AuGeP<sub>2</sub> in I-42d, No. 122 was studied in r2SCAN, where its unscreened Drude plasma energy equals 3.92 eV, its lowest bulk plasmon energy equals 17.44 eV, its solar absorptivity of the opaque material equals 54 %, its daylight transmittance of a 10 nm film equals 46 %, its hyperbolic spectral bandwidth Δ(ħω) equals 0.00 eV and its interband ε<sub>2</sub> averaged over 800–2500 nm equals 15.